Computed values

Al2O3, oxygen-vacancy-assisted migration of oxygen-site chlorine, θ-phase, q=+3 / CCSD(T) embedded in RPA+ (remark: r2SCAN's value in the smaller cell, where this and the later corrections are taken, differs from the larger cell's by 0.23 eV; this method missed its lab check) / barrier height for migration in the [0 1 0] direction 2.46 eV